Calculations on Sc-for-Ni substitution at the NiSi0.5Ge0.5(010)/Si0.5Ge0.5(001) interface (incorporated dose: 1.62x10^14 at/cm2) with HSE06 (remark: another sort of site lies lower; a lone dopant may differ; an idealized interface; the same calculation in r2SCAN failed its lab check) yield a segregation energy E_seg from the NiSi0.5Ge0.5 interior of -1.55 eV and a change in n-type Schottky barrier height (doped − undoped) of -0.17 eV. With r²SCAN, we obtain for a (111)-oriented orthorhombic nickel germanide surface (non-spin-polarized) a workfunction of 4.66 eV. With PBEsol, we obtain for Al2B3N5 (#160) (-1.5% (0001) biaxial strain) a lowest q = 0 optical phonon frequency ν_opt (minus sign if imaginary) of 129.1 1/cm, an orientation-averaged phonon thermal conductivity at 300 K of 113.9 W m⁻¹ K⁻¹, a basal-plane (⊥ c) lattice thermal conductivity at T = 300 K of 146.6 W m⁻¹ K⁻¹ and an isotropic average of the lattice thermal conductivity tensor at 300 K in the absence of isotopic disorder of 120.5 W m⁻¹ K⁻¹. With r2SCAN with HSE06 band edges, we obtain for a vanadium vacancy in scheelite-type lutetium orthovanadate (remark: further charges may be stable) a number of unpaired electrons in the -5 charge state of 0.00. Calculations on Cs4NpBr7 (C2/m) with r2SCAN+U yield a heat of formation of -2.01 eV per atom. With HSE06, we obtain for Ca2B2O5 (P212121) a calculated band gap of 6.55 eV. With r²SCAN, we obtain for LiEu2Ge3 (#58) an average Bader charge of Li of 0.85 e, an average Bader charge of Eu of 1.29 e and an average Bader charge of Ge of -1.14 e. With r2SCAN+D3(BJ), we obtain for Ga6Se5S (P3m1) a lowest q = 0 optical phonon frequency ν_opt (minus sign if imaginary) of 15.66 1/cm.